1. BaTiO₃ (C2/c, monoclinic): r2SCAN shifted to the HSE06 gap refractive index at 589 nm (along b) 1.98, refractive index at 589 nm (at 21° from a) 2.02, refractive index at 589 nm (at 20° from c) 2.08 [experimental value: BaTiO3 (tetragonal 4mm, P4mm): refractive index = 2.41 (single crystal, at 633 nm, in the basal plane)]
2. MgRh₃In₂ (P4/mmm, tetragonal): r²SCAN energy of formation -0.6 eV per atom
3. Si₁₃C (I-4m2, tetragonal): r²SCAN (remark: without LO-TO splitting) top optical phonon 567 cm⁻¹
4. Rb₂Pb₃Cl₈ (C2/m, monoclinic): r2SCAN+rVV10 distance to the next valence band 0.00 eV
5. Cs₂Cu₂GeTe₄ (Ibam, orthorhombic): HSE06 theoretical least direct gap 1.28 eV, theoretical band gap with spin-orbit coupling 0.98 eV
6. LuCo₂BGe (I4mm, tetragonal): MACE-MPA-0 (machine-learned potential) lowest optical phonon at the zone centre (negative if imaginary) 115.7 cm⁻¹
7. C₂₂H₁₆CuN₁₀O₆ (P-1, triclinic): HSE06 theoretical band gap 3.1 eV
8. BaMg2Ni9 (R-3m): r²SCAN field gradient Vzz (Ba) -4.33 ×10²¹ V/m², field gradient's asymmetry (Ba) 0.00, quadrupole coupling size (Ba) 24.7 MHz, highest NQR line (Ba) 12.4 MHz, field gradient Vzz (Mg) 0.15 ×10²¹ V/m², field gradient's asymmetry (Mg) 0.00